- HfNi6Sn (P-6m2): DFT (PBEsol) unit-cell volume (8 atoms) 99.44 Å³
- ScBi2AlO6 (R3): DFT (PBEsol) unit-cell volume (hexagonal axes) 367.2 Å³, number of formula units Z 3
- rhombohedral zinc tin nitride (R3m, rhombohedral): DFT (PBEsol) unit-cell volume (hexagonal axes) 162.0 Å³, number of atoms in the cell 12
- cubic ordered GaSb0.25As0.75 (P-43m, cubic): DFT (PBE) unit-cell volume (8 atoms) 203.8 Å³
- orthorhombic TaVO5 (Pmc21, orthorhombic): PBEsol+U unit-cell volume 219.3 Å³, number of formula units Z 2, volume per atom 15.66 Å³
- tetragonal Cs2CuHgF6 (I4/mmm, tetragonal): r²SCAN+U unit-cell volume 352.6 Å³, number of formula units Z 2
- orthorhombic TiNb2CoIr2Al6 (Cmmm, orthorhombic): DFT (PBEsol) unit-cell volume 346.2 Å³, number of formula units Z 2, volume per atom 14.42 Å³
- NbAsS (Immm): optB88-vdW unit-cell volume (Z = 4) 218.3 Å³
- monoclinic ordered SiTe0.5S1.5 (C2, monoclinic): r²SCAN+rVV10 unit-cell volume (12 atoms) 299.3 Å³, volume per atom 24.94 Å³
- TaVCN (Cm): DFT (PBE) unit-cell volume 81.61 Å³, number of formula units Z 2
- V2Rh3Pt4 (C2/m): r2SCAN meta-GGA unit-cell volume (18 atoms) 255.8 Å³, volume per atom 14.21 Å³
- rhombohedral Se4O9 (R-3, rhombohedral): optB88-vdW unit-cell volume (hexagonal axes) 992.0 Å³, number of formula units Z 6, volume per atom 12.72 Å³
- tetragonal ScGeTe (P4/nmm, tetragonal): DFT (PBEsol) unit-cell volume (6 atoms) 127.5 Å³, volume per atom 21.26 Å³
- monoclinic NaCa2C6S2 (P21/m, monoclinic): r2SCAN meta-GGA unit-cell volume (Z = 2) 336.8 Å³
- orthorhombic TiRuAgPt (Pmmm, orthorhombic): TPSS unit-cell volume 60.17 Å³, number of formula units Z 1
- orthorhombic W2Fe7Ga3 (Immm, orthorhombic): r2SCAN meta-GGA unit-cell volume 304.6 Å³, number of atoms in the cell 24
- La4PtTe3 (Cmmm): r²SCAN+rVV10 unit-cell volume 520.8 Å³, number of formula units Z 2
- tetragonal BaTaN2 (P4/nmm, tetragonal): r2SCAN meta-GGA unit-cell volume 137.8 Å³, number of formula units Z 2, volume per atom 17.22 Å³
- rhombohedral ZnAlSbSe (R3m, rhombohedral): HSE06 hybrid DFT unit-cell volume (hexagonal axes) 316.4 Å³, number of atoms in the cell 12
- half-Heusler HfIrAs: SCAN+rVV10 unit-cell volume (Z = 4) 218.7 Å³
- triclinic Pd8GaTe2 (P-1, triclinic): DFT (PBEsol) (remark: doubtful: it relaxed to a cell whose proportions differ from the given one's by over 8%) unit-cell volume (11 atoms) 178.1 Å³
- alpha-Li3CrF6: r²SCAN+U unit-cell volume 395.6 Å³, number of formula units Z 4
- MnNiCu (I4mm): MACE-MPA-0 (machine-learned potential) unit-cell volume (Z = 2) 74.34 Å³
- Lu2BeC2 (I4/mmm): r2SCAN meta-GGA unit-cell volume (10 atoms) 141.3 Å³, volume per atom 14.13 Å³